Calculated properties

Task: estimate the r²SCAN+U and HSE06 result for FeO8P2Zn2 (P-1, triclinic).
Answer: electronic permittivity 2.79, ionic permittivity 4.92, refractive index 1.67, birefringence 0.011, reflectance below the gap 0.063 and electronic polarisability 14.0 Å³ per formula unit

Q: What does r²SCAN give for Al2Ga2GeO8 (C2/m, monoclinic)?
A: The electronic permittivity is 3.31, the ionic permittivity is 5.67, the refractive index is 1.82, the birefringence is 0.061, the reflectance below the gap is 0.085 and the electronic polarisability is 13.9 Å³ per formula unit.